First-principles data

crystal	symmetry	system	method	remark	result
trigonal GaAl5N6 (gallium aluminum nitride)	P3m1	uniaxial strain ε = -2% along [0001]	r2SCAN	-	lowest optical phonon at the zone centre (negative if imaginary) 95.31 cm⁻¹; mean lattice thermal conductivity at 300 K 147.1 W/(m K); lattice thermal conductivity across the c axis at 300 K 187.4 W/(m K); mean lattice thermal conductivity at 300 K with a single isotope of each element 152.3 W/(m K)
tetragonal SrAg2S2 (strontium silver sulfide)	I4_1/amd	+2% [110] uniaxial strain, lateral dimensions fixed	r2SCAN	-	lowest optical phonon at the zone centre (negative if imaginary) 15.24 cm⁻¹
rhombohedral GaAl2B2Sb5	R3m	uniaxial strain ε = -1.5% along [0001]	vdW-DF2	-	lowest optical phonon at the zone centre (negative if imaginary) 36.30 cm⁻¹
NaLuRuH6	F-43m	+6.75% shear strain between [110] and [001]	PBEsol	-	lowest optical phonon at the zone centre (negative if imaginary) 126.6 cm⁻¹; mean electronic relative permittivity 5.642; long-wavelength refractive index (mean over directions) 2.375
monoclinic GeTaSi2C3Sn	Cm	-	PBEsol	-	lowest optical phonon at the zone centre (negative if imaginary) 108.2 cm⁻¹
HfNiRhIn	F-43m	-	HSE06	-	lowest optical phonon at the zone centre (negative if imaginary) 115.0 cm⁻¹
Pt3Mg	Pm-3m	-	PBEsol	-	lowest optical phonon at the zone centre (negative if imaginary) 121.7 cm⁻¹
tetragonal WMo2Ni intermetallic	P4/mmm	-	MACE-MPA-0 (machine-learned potential)	-	lowest optical phonon at the zone centre (negative if imaginary) 114.1 cm⁻¹
Pt2Au3	R-3m	-1% biaxial strain in the (0001) plane	PBEsol	-	lowest optical phonon at the zone centre (negative if imaginary) 29.94 cm⁻¹
monoclinic NiTi intermetallic	P2_1/m	-	r2SCAN	-	lowest optical phonon at the zone centre (negative if imaginary) 154.9 cm⁻¹
AuCu3Zn4	P4/mmm	+1.5% shear strain between [100] and [001]	r2SCAN	-	lowest optical phonon at the zone centre (negative if imaginary) 77.97 cm⁻¹
tetragonal Zr4RuPd intermetallic	P4/mmm	-	PBEsol	-	lowest optical phonon at the zone centre (negative if imaginary) 77.09 cm⁻¹
D03 Fe3Ga	-	shear strain of +4.5% between the [001] and [110] directions	r2SCAN	-	lowest optical phonon at the zone centre (negative if imaginary) 187.1 cm⁻¹
rhombohedral Al5AsSb4	R3m	-	PET-OMat-S (machine-learned potential)	-	lowest optical phonon at the zone centre (negative if imaginary) 37.98 cm⁻¹
tetragonal Cs2O8IBr	I-4m2	+1% (001) biaxial strain	r2SCAN	-	lowest optical phonon at the zone centre (negative if imaginary) -40.72 cm⁻¹; mean electronic relative permittivity 2.434; long-wavelength refractive index (mean over directions) 1.560; birefringence (extraordinary less ordinary index) -0.004
orthorhombic TaPt intermetallic	Cmcm	-1.5% (010) biaxial strain	EAM (force field)	-	lowest optical phonon at the zone centre (negative if imaginary) 10.22 cm⁻¹
Na3AuC4N4	R3c	-	PBEsol	-	lowest optical phonon at the zone centre (negative if imaginary) 28.71 cm⁻¹; mean electronic relative permittivity 2.891; long-wavelength refractive index (mean over directions) 1.700; birefringence (extraordinary less ordinary index) -0.051
orthorhombic La2PdIrIn4 intermetallic	Amm2	-	PET-OMAD-S (machine-learned potential)	-	lowest optical phonon at the zone centre (negative if imaginary) 55.13 cm⁻¹
rhombohedral Ba2LaRuO6 (barium lanthanum ruthenium oxide)	R-3	-1.5% (0001) biaxial strain	PBEsol	not the ground state	lowest optical phonon at the zone centre (negative if imaginary) -50.67 cm⁻¹
SC16 GaAs	-	-	PET-MAD-S 1.6+D3(BJ) (machine-learned potential)	-	lowest optical phonon at the zone centre (negative if imaginary) 72.44 cm⁻¹
orthorhombic Y2ZrScP2 (yttrium zirconium scandium phosphide)	Immm	-0.8% (001) biaxial strain	HSE06	-	lowest optical phonon at the zone centre (negative if imaginary) 122.9 cm⁻¹
rhombohedral Sb4Se3	R-3m	uniaxial strain ε = +1% along [1-100]	MACE-MPA-0+D3(BJ) (machine-learned potential)	-	lowest optical phonon at the zone centre (negative if imaginary) 42.31 cm⁻¹
rhombohedral LaPd2Ga intermetallic	R-3m	-	optB88-vdW	-	lowest optical phonon at the zone centre (negative if imaginary) 94.97 cm⁻¹
Au4PdSn3	Pmm2	-	r2SCAN	-	lowest optical phonon at the zone centre (negative if imaginary) 27.53 cm⁻¹
delta-TiN	-	-1% (111) biaxial strain	PET-MAD-S 1.6 (machine-learned potential)	-	lowest optical phonon at the zone centre (negative if imaginary) 544.6 cm⁻¹
tetragonal PtAgCu6 intermetallic	P4/mmm	-	SevenNet-0 (machine-learned potential)	-	lowest optical phonon at the zone centre (negative if imaginary) 89.83 cm⁻¹
In4GaAs5	Imm2	-	PBEsol	-	lowest optical phonon at the zone centre (negative if imaginary) 44.46 cm⁻¹
tetragonal IrGe2 (iridium germanide)	I4/mcm	-	HISS+SOC	-	lowest optical phonon at the zone centre (negative if imaginary) 76.28 cm⁻¹
monoclinic Zr3S5Se	Cm	-	r2SCAN+D3(BJ)	-	lowest optical phonon at the zone centre (negative if imaginary) 61.48 cm⁻¹
NaBaHgBi	F-43m	-	PET-OMAD-S (machine-learned potential)	-	lowest optical phonon at the zone centre (negative if imaginary) 42.85 cm⁻¹
orthorhombic Cd2HgZnTe4 (cadmium mercury zinc telluride)	Amm2	-	PET-OMAD-S (machine-learned potential)	-	lowest optical phonon at the zone centre (negative if imaginary) 17.22 cm⁻¹; mean lattice thermal conductivity at 300 K 1.455 W/(m K); mean lattice thermal conductivity at 300 K with a single isotope of each element 1.466 W/(m K)
cubic PdGa2 intermetallic	Fm-3m	-	MACE-MPA-0 (machine-learned potential)	-	lowest optical phonon at the zone centre (negative if imaginary) 148.5 cm⁻¹